Computed values

We ran DFT-r2SCAN on Cr1 O1 (R-3m, no. 166) and found that its unit cell volume (hexagonal axes) is 135.8 Å³, its number of formula units Z is 6 and its volume per atom is 11.32 Å³.